Calculated properties

Rh<sub>4</sub>Cr (I4/m, #87), uniaxial strain ∥ [100]: +0.5% by r2SCAN+rVV10 → net spin moment 0.34 Bohr magnetons per atom
VSi<sub>2</sub> (Fddd, #70) by r²SCAN → elastic stiffness constant C<sub>44</sub> 121 GPa, elastic stiffness constant C<sub>55</sub> 151 GPa, elastic stiffness constant C<sub>66</sub> 160 GPa
Pd6Sb2P (P-62m) by r²SCAN → principal component of the electric field gradient at the antimony site 9.40 ×10²¹ V/m², η<sub>Q</sub>(Sb) 0.00, absolute value of the nuclear quadrupole coupling constant of antimony 123 MHz, highest Sb NQR frequency 37.0 MHz, principal component of the electric field gradient at the phosphorus site -2.36 ×10²¹ V/m², η<sub>Q</sub>(P) 0.00
hexagonal Ta<sub>4</sub>AlC<sub>3</sub> (0001) on top of rhombohedral boron subphosphide (01-12) by r2SCAN+rVV10 (remark: this method failed a lab check: work of separation) → ideal work of separation (W<sub>sep</sub>) 4.55 J/m2
CdBa<sub>2</sub>O<sub>3</sub> (I4/mmm, #139), at the lattice parameters of Sr<sub>2</sub>CdO<sub>3</sub> by GGA-PBEsol → C33 272.5 GPa, C44 5.74 GPa, Poisson's ratio (Hill) 0.413
Cu<sub>2</sub>K<sub>2</sub>Si<sub>3</sub>C (I4mm, #107) by GGA-PBEsol → E<sub>f</sub> 0.72 eV per atom
NaCNS (110) (Pnma, #62), film thickness 9.6 Å by r2SCAN+D3(BJ) → surface energy γ 0.36 J/m2
CrMgON (P4/mmm, #123) by r²SCAN → principal component of the electric field gradient at the magnesium site 1.22 ×10²¹ V/m², η<sub>Q</sub>(Mg) 0.00, absolute value of the nuclear quadrupole coupling constant of magnesium 5.85 MHz, highest Mg NQR frequency 1.76 MHz, principal component of the electric field gradient at the chromium site -14.5 ×10²¹ V/m², η<sub>Q</sub>(Cr) 0.00